DFT results

[DFT-PBEsol] Hf2PbBaO6 (Pmm2, #25): cell volume = 141.6 Å³, number of atoms in the cell = 10, volume per atom = 14.16 Å³
[DFT-PBEsol] Sn5PbO8 (P2/m): cell volume (14 atoms) = 227.6 Å³
[PET-OMAD-S (machine-learned potential)] In4P3As (P-4m2, #115): cell volume = 208.7 Å³, number of formula units Z = 1, volume per atom = 26.09 Å³
[revTPSS] AlNdGe (I41md, #109): cell volume = 260.8 Å³, number of formula units Z = 4
[TPSS] NbCa2N3 (C2/c, #15): cell volume = 373.0 Å³, number of formula units Z = 4
[RPBE] VWCN (R3m): cell volume (hexagonal axes) = 121.2 Å³, number of formula units Z = 3
[DFT-PBEsol] Cd3Au4Ti2 (P-3m1, #164): cell volume (9 atoms) = 158.6 Å³, volume per atom = 17.62 Å³
[DFT-r2SCAN] AgPd2Mg (Fm-3m, #225): cell volume = 253.5 Å³, number of atoms in the cell = 16, volume per atom = 15.84 Å³
[rVV10] IrNi2Si6 (P-3m1): cell volume (Z = 1) = 130.5 Å³
[DFT-r2SCAN] SnSi7 (Cm, #8): cell volume = 347.7 Å³, number of formula units Z = 2
[MACE-MPA-0 (machine-learned potential)] In2Au (Fm-3m, #225): cell volume (12 atoms) = 300.1 Å³
[DFT-r2SCAN] HfFeMnN3 (Pm, #6): cell volume (12 atoms) = 140.6 Å³
[DFT-r2SCAN] Cd2SeTe (P4/nmm, #129): cell volume (8 atoms) = 206.0 Å³
[MEAM (force field)] Ti (titanium) (Fm-3m, #225): cell volume (4 atoms) = 70.60 Å³
[revTPSS] CsGeB3O7 (Pna21, #33): cell volume = 686.9 Å³, number of formula units Z = 4
[r2SCAN+SOC] AlGa2BN4 (P3m1, #156): cell volume = 78.54 Å³, number of atoms in the cell = 8, volume per atom = 9.817 Å³
[DFT-r2SCAN] CuAgY2O4 (Pmm2, #25): cell volume (Z = 10) = 1054 Å³
[DFT-r2SCAN] CdGeN2 (cadmium germanium nitride) (Pca21, #29): cell volume (Z = 8) = 418.6 Å³
[r2SCAN+rVV10] Bi2Ba2O7 (Imma, #74): cell volume (Z = 4) = 715.0 Å³
[DFT-PBEsol] ZnCaP (C2/m, #12): cell volume = 246.6 Å³, number of atoms in the cell = 12
[r2SCAN+D3(BJ)] ZnLiCl3 (Cmc21, #36): cell volume = 426.9 Å³, number of atoms in the cell = 20
[r2SCAN+U] Cr7HoCa8F40 (P-1, #2): cell volume (56 atoms) = 810.9 Å³
[HISS+SOC] SnLa2O2 (I4/mmm, #139): cell volume (10 atoms) = 238.5 Å³
[revPBE] AlInN2 (R3m, #160): cell volume (hexagonal axes) = 161.5 Å³, number of formula units Z = 3